DFT results

FeTi₂H₂ (space group I4/mmm) by OFR2 => unit cell volume (Z = 2) 92.46 Å³, volume per atom 9.246 Å³
GaAlIn₆P₂Sb₆ (space group Imm2) by r²SCAN => cell volume 997.0 Å³, number of atoms in the cell 32, volume per atom 31.16 Å³
ZnBa₂Sb₂ (space group Ibam) by r2SCAN+rVV10 => volume of the conventional unit cell 710.0 Å³, number of atoms in the cell 20
NbZr₂Sb (space group Ama2) by PBEsol => unit-cell volume (16 atoms) 322.1 Å³